Simulation summary

formula & symmetry & method & result \\
\hline
Ta2Ni3Rh & R-3m & r2SCAN-L & cell volume (hexagonal axes) 243.1 Å³; number of formula units Z 3 \\
Zn2HgAsI3 & Pm & r2SCAN & cell volume 243.9 Å³; number of atoms in the cell 7 \\